Computed values

Task: estimate the DFT-HSE06 result for the complex formed by a substitutional chlorine impurity at the carbon site and a carbon vacancy defect in 4H-carborundum [P63mc, #186] (remark: Cl_C–v_C(+1) has rearranged away from the named sites; Cl_C–v_C(0) has rearranged away from the named sites).
Answer: transition level above valence band (+1/0) 2.54 eV and transition level below conduction band (+1/0) 0.60 eV